Calculated properties

Calculations on SrPd6Pt6 (space group Immm) with DFT-r2SCAN yield a cell volume of 437.8 Å³, a number of atoms in the cell of 26 and a volume per atom of 16.84 Å³.
Calculations on Fe2Co2Zn (space group R-3m) with DFT-r2SCAN yield a cell volume (hexagonal axes, 15 atoms) of 175.3 Å³.
Calculations on Ir2CaBaGe6 (space group No. 38) with DFT-r2SCAN yield a cell volume of 407.8 Å³, a number of formula units Z of 2 and a volume per atom of 20.39 Å³.
With rigid-ion Morse (force field), we obtain for MgCoO2 (space group P3m1) (remark: not the ground state) a cell volume of 96.18 Å³ and a number of atoms in the cell of 8.
Calculations on Ca4TlO5 (space group No. 87) with r2SCAN+rVV10 yield a cell volume of 283.2 Å³ and a number of atoms in the cell of 20.
With r2SCAN+rVV10, we obtain for Be2PbK2F8 (space group No. 166) a cell volume (hexagonal axes, Z = 3) of 506.2 Å³.
Calculations on K2NiF4-type Rb2MgF4 (space group I4/mmm) with DFT-r2SCAN yield a cell volume of 226.5 Å³ and a number of formula units Z of 2.
With vdW-DF, we obtain for Rb2ZnSnTe4 (space group I-42m) a cell volume of 628.0 Å³ and a number of formula units Z of 2.
With DFT-r2SCAN, we obtain for IrRh9Cr2 (space group No. 123) a cell volume (Z = 1) of 163.9 Å³ and a volume per atom of 13.66 Å³.
Calculations on La2CrVO6 (space group P21/c) with r2SCAN+U yield a cell volume of 239.6 Å³ and a number of atoms in the cell of 20.
Calculations on Ta2VBi (space group P4/nmm) with r2SCAN+rVV10 yield a cell volume (Z = 2) of 161.0 Å³ and a volume per atom of 20.12 Å³.
With MACE-MPA-0 (machine-learned potential), we obtain for Ni3Co3Ru2 (space group No. 99) a cell volume of 93.98 Å³ and a number of formula units Z of 1.
With DFT-r2SCAN, we obtain for Ba2SbVO6 (space group No. 38) a cell volume of 475.7 Å³ and a number of formula units Z of 2.
With DFT (LDA), we obtain for anti-CdI2-type Ti2O a cell volume of 34.87 Å³ and a number of formula units Z of 1.
Calculations on ZrTiO4 (space group No. 166) with rSCAN yield a cell volume (hexagonal axes) of 363.4 Å³ and a number of atoms in the cell of 36.
With DFT-PBEsol, we obtain for AuNiTe (space group No. 216) a cell volume of 221.9 Å³, a number of formula units Z of 4 and a volume per atom of 18.49 Å³.
Calculations on C34H42N6NiS4 (space group No. 2) with optB88-vdW+U yield a cell volume of 855.8 Å³ and a number of atoms in the cell of 87.
With DFT-HSE06, we obtain for Mg2Pd2Ga (space group Immm) a cell volume (Z = 2) of 174.7 Å³.
With PBE+D3(BJ), we obtain for SbBr4 (space group No. 65) a cell volume (10 atoms) of 320.7 Å³.
Calculations on TiZrMg2O6 (space group No. 146) with DFT-r2SCAN yield a cell volume (hexagonal axes) of 324.4 Å³ and a number of formula units Z of 3.
Calculations on CoCrMn14 (space group No. 123) with MACE-MPA-0 (machine-learned potential) yield a cell volume of 180.1 Å³ and a number of formula units Z of 1.
Calculations on Pb2HgS2I2 (space group C2/m) with r2SCAN+rVV10 yield a cell volume of 447.2 Å³, a number of formula units Z of 2 and a volume per atom of 31.94 Å³.
Calculations on K2SiS3 (space group No. 12) with r2SCAN+rVV10 yield a cell volume of 636.2 Å³, a number of atoms in the cell of 24 and a volume per atom of 26.51 Å³.
With r2SCAN+rVV10, we obtain for RbRu2O6H (space group No. 44) a cell volume of 232.8 Å³ and a number of formula units Z of 2.